According to r2SCAN with HSE06 band edges, the Al2O3–Mo3Ta interface (remark: a learned potential made the glass; doubtful) has a p-type SBH of 4.42 eV.

According to r2SCAN+rVV10 with HSE06 band edges, F on Te's site in Ba4In2Te2Se5 [P4/mbm] has a (+1/−1) CTL above the VBM of 1.26 eV, a (+1/−1) CTL below the CBM of 1.41 eV, a (−1/−2) CTL above the VBM of 2.21 eV, a (−1/−2) CTL below the CBM of 0.46 eV, a (−2/−3) CTL above the VBM of 2.29 eV and a (−2/−3) CTL below the CBM of 0.38 eV.

According to r2SCAN+U, Sr2ZnNi2(PO4)4 [P1] has a N_v at room temperature of 3.3e+20 per cm³, a VB1–VB2 splitting in the spin channel of the VBM of 0.21 eV and an energy distance to the opposite-spin VBM of 0.12 eV.

At the DD-RSH-CAM level, Sn-site Sb (SbSn) in Pt2SnS6 [C2/m, monoclinic] shows a (+1/0) CTL above the VBM of 1.51 eV, a donor ionization energy (+1/0) of 0.48 eV, an acceptor ionization energy (0/−1) of 1.96 eV and a (0/−1) CTL below the CBM of 0.04 eV.

At the HISS level, the Y3Rh2Au3 (10-10) surface [P-62m, hexagonal] (thickness t = 12.3 Å) shows a DOS near E_F (about ±0.2 eV) of 0.375 states/eV per atom.

At the DFT-r2SCAN level, Sr2Zn2O2SeS [P3m1, trigonal] shows a Fröhlich α (electrons) of 1.19, an electron polaron binding energy of 49 meV, a conduction-band polaron mass of 0.32 m0, a Fröhlich α (holes) of 2.38 and an E_b (hole polaron) of 99 meV.

According to r2SCAN+rVV10, Rb2NaUS4 [P2/m, monoclinic] has a conduction-band effective mass of 31.00 m0.

At the DFT-r2SCAN level, La2OSeF2 [R-3m, rhombohedral] (T/K = 300) shows a lattice thermal conductivity along the a axis within a single 100 nm grain of 3.2 W/(m·K), a b-axis lattice thermal conductivity of a single 100 nm grain of 3.2 W/(m·K) and a lattice thermal conductivity along the c axis within a single 100 nm grain of 1.6 W/(m·K).

According to r2SCAN+rVV10, SrAuNpTe3 [Cmcm, orthorhombic] has a conduction-band effective mass of 0.88 m0.

At the r2SCAN+rVV10 level, BiSbS3 [C2/m, monoclinic] shows an energy above the convex hull of 89 meV atom⁻¹, a cohesive energy (E_coh) of 3.21 eV per atom, a calculated density of 5.56 g/cc and a formation energy with SOC of -0.231 eV per atom.

At the r2SCAN+rVV10 level, LaHICl [P63mc, hexagonal] shows an in-plane (ab) electron effective mass of 3.1 m0 and an electron effective mass along c of 20 m0.

According to DFT-r2SCAN, PtSn4 [Ccce, orthorhombic] (under +1.5% shear between [010] and [001]) has a DOS near E_F (about ±0.2 eV) of 0.283 states/eV per atom, a ΔE vs. the undeformed cell of 0.493 meV atom⁻¹ and a shearing stress of 0.390 GPa.